Q: What does r²SCAN give for the (100) facet of Ba3 Ca1 O4 (space group Amm2, #38) (Ba₂O₂-terminated, with BaCaO₂ beneath and, on the other side, BaCaO₂-terminated, with Ba₂O₂ beneath)?
A: The mean direction-averaged surface stress (tensile positive) is 1.4 N/m.